DFT results

[r2SCAN+rVV10] Cu: volume of the conventional unit cell (4 atoms) = 45.14 Å³
[LDA] K3PS2Se2 in Fmm2: volume of the unit cell (Z = 4) = 847.3 Å³
[HSE06] ZrTi₅AlAs₂ in Amm2: volume of the unit cell = 305.2 Å³, number of formula units Z = 2, volume per atom = 16.95 Å³
[PBEsol] CoFe in Pm-3m: volume of the conventional unit cell (Z = 1) = 21.89 Å³
[r²SCAN] Ba₂Au₃Sn in Pmm2: volume of the conventional unit cell (6 atoms) = 176.8 Å³
[r²SCAN] Ti₃Au₂Zn₄ in C2/m: unit cell volume = 282.2 Å³, number of formula units Z = 2
[MACE-MPA-0 (machine-learned potential)] Co₃Pt₃PdZn in P4mm: cell volume V = 109.9 Å³, number of atoms in the cell = 8
[MACE-MPA-0 (machine-learned potential)] Sr₂PtI in P2₁/m: conventional cell volume = 269.4 Å³, number of atoms in the cell = 8
[rev-vdW-DF2] Na₂SnBr₄ in Cmmm: volume of the conventional unit cell = 437.6 Å³, number of formula units Z = 2
[r²SCAN] rock-salt LaSe in Fm3̄m: volume of the conventional unit cell = 227.7 Å³, number of formula units Z = 4, volume per atom = 28.46 Å³
[r²SCAN] hcp CrH: unit-cell volume (4 atoms) = 31.12 Å³, volume per atom = 7.780 Å³
[r2SCAN+D3(BJ)] ZrSn₃Se₈ in R3̄m: volume of the conventional unit cell (hexagonal axes, Z = 3) = 958.3 Å³
[PET-OMAD-S+D3(BJ) (machine-learned potential)] GaAs: unit cell volume (8 atoms) = 176.0 Å³, volume per atom = 22.00 Å³
[MACE-MPA-0 (machine-learned potential)] NaBiS2 in R-3m: cell volume (hexagonal axes) = 293.9 Å³, number of formula units Z = 3, volume per atom = 24.49 Å³
[r²SCAN] Ti₄NbN₅ in R3̄m: unit cell volume (hexagonal axes, Z = 3) = 291.9 Å³
[PBE] GaAl₂N₃ in Immm: unit cell volume = 106.5 Å³, number of atoms in the cell = 12, volume per atom = 8.878 Å³
[WC] ordered In₀.₂₅Al₀.₇₅P in R3m: conventional cell volume (hexagonal axes, 24 atoms) = 525.7 Å³
[PET-OMat-S (machine-learned potential)] Cr₃Pd₇ in C2/m (remark: not the ground state): unit cell volume (Z = 2) = 298.4 Å³, volume per atom = 14.92 Å³
[r2SCAN+rVV10] LiCaSb in F4̄3m: unit-cell volume (Z = 4) = 354.5 Å³, volume per atom = 29.54 Å³
[rev-vdW-DF2] MoVP₂Br₂ in P6̄m2: volume of the unit cell = 111.2 Å³, number of atoms in the cell = 6
[r2SCAN+rVV10] CH6O8P2Pu in P21/c: unit cell volume = 694.8 Å³, number of formula units Z = 4, volume per atom = 9.650 Å³
[SG4] La₂SbTe in R3̄m: cell volume V (hexagonal axes) = 395.2 Å³, number of formula units Z = 3
[r²SCAN] Sc3SbO7 in C2221: volume of the unit cell = 506.0 Å³, number of formula units Z = 4
[r²SCAN] In₂Zr₃Te₆ in C2/m: cell volume V (22 atoms) = 697.2 Å³